DFT results

Formula	Space group	Functional	Result
FeSi-type rhenium monosilicide	-	r2SCAN	unit cell volume (8 atoms) 108.4 Å³; volume per atom 13.55 Å³
Cd2SeTe	P-6m2	PBE	unit cell volume 106.2 Å³; number of formula units Z 1
AlBSb2	Pmma	rev-vdW-DF2	unit cell volume 209.6 Å³; number of atoms in the cell 8
KCo2S2	I4/mmm	r2SCAN	unit cell volume (10 atoms) 184.5 Å³
B2 CdAg	-	LDA	unit cell volume (Z = 1) 35.42 Å³
cubic cesium silver antimony bromide	-	r2SCAN	unit cell volume (40 atoms) 1420 Å³; volume per atom 35.50 Å³
ZrTa2	P63/mmc	EAM (force field)	unit cell volume 243.3 Å³; number of atoms in the cell 12
Zn3HfS5	Pmma	r2SCAN+rVV10	unit cell volume (54 atoms) 1085 Å³; volume per atom 20.10 Å³
HfPd3	Pm-3m	PBEsol	unit cell volume (Z = 1) 61.92 Å³; volume per atom 15.48 Å³
HfZrSiGeO8	I-4m2	SevenNet-l3i5 (machine-learned potential)	unit cell volume 278.2 Å³; number of formula units Z 2
Th7Rh3	P63mc	PBE	unit cell volume 548.6 Å³; number of formula units Z 2
calomel (mercurous chloride)	-	LDA	unit cell volume 199.4 Å³; number of atoms in the cell 8
SrN2	I4/mmm	r2SCAN	unit cell volume (Z = 2) 92.52 Å³
HfVRuNi	P4mm	SevenNet-l3i5 (machine-learned potential)	unit cell volume (4 atoms) 59.48 Å³; volume per atom 14.87 Å³
Zn2AlO4	I4/mmm	PBEsol	unit cell volume (14 atoms) 139.4 Å³
Ba2Au2Ag2SnGe3	C2	PET-OMat-S (machine-learned potential)	unit cell volume 491.4 Å³; number of formula units Z 2